With r2SCAN+rVV10, we obtain for BiCoSe [P213] a net magnetic moment of 0.00 μB per formula unit.
With hybrid DFT (HSE06), we obtain for MnAs2Se2 [P-3m1] (remark: another spin order may be lower) a net magnetic moment of 3.32 μB per formula unit.
Calculations on α-AlNaH4 with DFT (r2SCAN) yield a net magnetic moment of 0.00 μB per formula unit.
With DFT (r2SCAN), we obtain for Sn7Mn6Sc [Cm] a net magnetic moment of 0.00 μB per formula unit.
Calculations on spinel Fe2MnO4 [Fd-3m] with r2SCAN0 yield a net magnetic moment of 5.00 μB per formula unit.
Calculations on Pb3Se2Br2 [R-3m] with optB86b-vdW yield a net magnetic moment of 0.00 μB per formula unit.
With HSEsol, we obtain for In16GeTe7S16 [Cmm2] a net magnetic moment of 0.00 μB per formula unit.
Calculations on Al8Ga7Ag16TlS32 [I-4] with r2SCANh yield a net magnetic moment of 0.00 μB per formula unit.
Calculations on Be2H2S3O12 [C2] with DFT-PBE yield a net magnetic moment of 0.00 μB per formula unit.
Calculations on Be2Ir2Rh2Mg [I4/mmm] with DFT (r2SCAN) yield a net magnetic moment of 0.00 μB per formula unit.
With DFT (r2SCAN), we obtain for SnZrBaO5 [R3m] a net magnetic moment of 0.00 μB per formula unit.
Calculations on RuSr2IO6 [R-3] with DFT (r2SCAN) (remark: the magnetic order is undecided) yield a net magnetic moment of 1.0 μB per formula unit.
Calculations on MgK2Te2 [P-4m2] with r2SCAN+rVV10 yield a net magnetic moment of 0.00 μB per formula unit.
Calculations on YZr2Sn [I4/mmm] with DFT (r2SCAN) yield a net magnetic moment of 0.00 μB per formula unit.
With HSE06+D3, we obtain for PtI2 [R-3] a net magnetic moment of 0.00 μB per formula unit.
Calculations on Sn7Ti8BaO24 [R3] with DFT (r2SCAN) yield a net magnetic moment of 0.00 μB per formula unit.